First-principles data

Li4EuNbN4 (P2/m) / DFT-r2SCAN / theoretical density: 5.18 g/cc / cohesion energy: 4.32 eV per atom
TiAl (titanium monoaluminide) (I4_1/amd) / DFT-r2SCAN / intrinsic resistivity at 300 K: 26.1 μΩ cm [measured: TiAl (phase not stated): resistivity = 48.5 μΩ cm (fused sample)]
TiAl2 (Fm-3m) / DFT-PBE / bulk elastic modulus: 71 GPa
TiWP2 (Imm2) / DFT-PBE / theoretical density: 8.23 g/cc / E_hull (compound itself excluded from the hull): -28 meV/atom / cohesion energy: 6.00 eV per atom / DOS at EF: 0.09 per eV per atom
RhIn3 (Pm-3m) / optB88-vdW / enthalpy of formation: 0.09 eV per atom
rutile-type iridium(IV) oxide, under 1.5 GPa pressure / DFT-PBEsol / ρ0λ along c: 15.45 10⁻¹⁶ Ω m²
SrAuI (R-3m) / vdW-DF-cx / layer exfoliation energy: 11.7 meV/Å²
B2 YAg / DFT-PBEsol / cell length a: 3.581 Å / theoretical density: 7.116 g/cc / average nearest-neighbor distance: 3.101 Å [measured: a = 3.62 Å (CsCl type, 298 K)]